1. CaMn$_{4}$Al$_{8}$ [I4/mmm, tetragonal]: r2SCAN conventional cell volume (Z = 2) 415.0 Å³, volume per atom 15.96 Å³
2. AgInTe$_{2}$ [P-4m2, tetragonal]: rVV10 conventional cell volume 141.6 Å³, number of atoms in the cell 4
3. CoZnIn$_{2}$ [P4$_{2}$/mnm, tetragonal]: r2SCAN conventional cell volume 297.8 Å³, number of formula units Z 4
4. MnNi$_{5}$Zn$_{6}$ [Immm, orthorhombic]: r2SCAN conventional cell volume 287.2 Å³, number of formula units Z 2
5. Ag$_{2}$SnTe$_{3}$ [Cmc2$_{1}$, orthorhombic]: PBEsol conventional cell volume 777.8 Å³, number of formula units Z 4
6. MnSn(BO3)2 [R-3]: r2SCAN conventional cell volume (hexagonal axes) 302.7 Å³, number of formula units Z 3
7. Mo$_{4}$Al$_{3}$SiGe$_{4}$ [Imm2, orthorhombic]: PET-MAD-S 1.6 (machine-learned potential) conventional cell volume 351.8 Å³, number of formula units Z 2
8. Ga$_{2}$NAs [P3m1, trigonal]: PBE conventional cell volume 69.57 Å³, number of formula units Z 1
9. CsRb$_{3}$Br$_{4}$ [Pm-3m, cubic]: LDA conventional cell volume 310.6 Å³, number of formula units Z 1, volume per atom 38.83 Å³
10. Y$_{4}$FeCl$_{4}$ [C2/c, monoclinic]: r2SCAN+rVV10 conventional cell volume (36 atoms) 919.1 Å³, volume per atom 25.53 Å³
11. WB$_{6}$ [Pmm2, orthorhombic]: r2SCAN conventional cell volume 292.9 Å³, number of atoms in the cell 35, volume per atom 8.370 Å³
12. VRh$_{6}$GaH$_{2}$ [Fm-3m, cubic]: r2SCAN conventional cell volume 455.2 Å³, number of atoms in the cell 40, volume per atom 11.38 Å³